Formula & Symmetry & Case & Method & Remark & Result \\
\hline
Ba$_{3}$CdTi$_{4}$O$_{12}$ & Im$\bar{3}$m, #229 & - & HSE06, of the electrons alone, at long wavelengths & - & optical birefringence 0.000; index of refraction (n) 2.358 \\
MoI$_{3}$ & P6$_{3}$/mcm, #193 & - & r²SCAN+U+rVV10 & - & elastic stiffness C11 22.8 GPa; elastic stiffness C12 5.4 GPa; elastic stiffness C13 4.2 GPa; elastic stiffness C33 44.7 GPa; elastic stiffness C44 2.6 GPa \\
La$_{2}$ScAlO$_{6}$ & P2$_{1}$/c, #14 & T/K = 600 & DFT-r2SCAN & - & median heat-carrier MFP 11 nm; median heat-carrier speed 3.1 km/s; median τ of heat-carrying phonons 3.5 ps \\
SrBi$_{2}$O$_{6}$ & P6$_{3}$/mcm, #193 & - & DFT-r2SCAN & - & shear modulus μ 32.3 GPa; E 85.9 GPa; lateral contraction ratio ν 0.33; crystallographic density D$_{x}$ 6.85 g/cm3; hydrostatic bulk modulus 78.1 GPa; universal anisotropy index (5G_V/G$_{R}$ + K$_{V}$/K$_{R}$ − 6) 0.68 \\
Ba$_{2}$SrTcO$_{6}$ & P2$_{1}$/c, #14 & - & DFT-r2SCAN & - & Sr quadrupolar coupling magnitude 19.9 MHz; highest zero-field quadrupole resonance frequency of the Sr nuclei 3.28 MHz; EFG V$_{zz}$ (Tc) 11.1 ×10²¹ V/m²; η$_{Q}$(Tc) 0.38; Tc quadrupolar coupling magnitude 34.7 MHz; highest zero-field quadrupole resonance frequency of the Tc nuclei 5.71 MHz \\
B8 BaO & - & T/K = 300 & DFT-r2SCAN & - & size of cubic forces relative to harmonic forces in per cent for classical thermal motion 16; 100 × τ$_{4ph}$⁻¹/τ$_{total}$⁻¹ for heat-carrying modes 10; percentage of lattice thermal conductivity from wave-like tunnelling 4 \\
AgGe2LaS6 & C2/c, No. 15 & - & DFT-r2SCAN & - & electron DOS effective mass 1.6 m_0; effective DOS N$_{c}$ (T = 300 K) 5.1e+19 per cm³; E$_{CB2}$ − E$_{CB1}$ 0.24 eV; m$_{h}$ 1.8 m_0; valence-band density-of-states effective mass 2.8 m_0; effective density of states for holes at T = 300 K 1.1e+20 per cm³ \\
DyGePd2 & Pnma, No. 62 & - & DFT-r2SCAN & - & Dy 5d PDOS at E$_{F}$ (states/eV/Dy atom) 0.41; Pd 4d PDOS at E$_{F}$ (states/eV/Pd atom) 0.15; Ge 4s PDOS at E$_{F}$ (states/eV/Ge atom) 0.016; Ge 4p PDOS at E$_{F}$ (states/eV/Ge atom) 0.34 \\
Ge2Mn6Sn4Y & P6/mmm, No. 191 & - & DFT-r2SCAN & - & electronic density of states N(E$_{F}$) with SO coupling 0.52 per eV per atom \\
Cs2PtF6 & P-3m1 & holes & r²SCAN with spin–orbit coupling & The holes are so heavy that they may hop rather than move in bands, which the calculation assumes & Seebeck coefficient S at T = 900 K and doping concentration 1e+18 cm⁻³ 810 μV/K; Seebeck coefficient S at T = 900 K and doping concentration 1e+19 cm⁻³ 612 μV/K; Seebeck coefficient S at T = 900 K and doping concentration 1e+20 cm⁻³ 413 μV/K; Seebeck coefficient S at T = 900 K and doping concentration 1e+21 cm⁻³ 209 μV/K \\
LiMnSb & P4/nmm, #129 & - & DFT-r2SCAN & - & Bader partial charge averaged over Li sites 0.87 e; Bader partial charge averaged over Mn sites 0.74 e; Bader partial charge averaged over Sb sites -1.61 e \\
chalcopyrite CdSiAs2 & I-42d & +1.5% shear strain between [110] and [001] & B3LYP+SOC & without LO-TO splitting & highest phonon wavenumber at q = 0 (without LO–TO splitting) 373 cm⁻¹ \\
Ca2CoO6W & R3, No. 146 & - & r²SCAN+U & - & in-plane (ab) electron effective mass 1.8 m_0; c-axis electron effective mass 37 m_0 \\
TaCoIrZn & F-43m & - & DFT-r2SCAN & - & bulk elastic modulus 230 GPa \\
Ni$_{4}$Pt$_{2}$In$_{2}$N & P4/mmm, #123 & - & DFT-r2SCAN & - & bulk elastic modulus 189 GPa \\
ThNI & P4/nmm & electrons & r²SCAN with spin–orbit coupling & - & Seebeck coefficient S at T = 600 K and doping concentration 1e+18 cm⁻³ -581 μV/K; Seebeck coefficient S at T = 600 K and doping concentration 1e+19 cm⁻³ -383 μV/K; Seebeck coefficient S at T = 600 K and doping concentration 1e+20 cm⁻³ -190 μV/K; Seebeck coefficient S at T = 600 K and doping concentration 1e+21 cm⁻³ -62 μV/K \\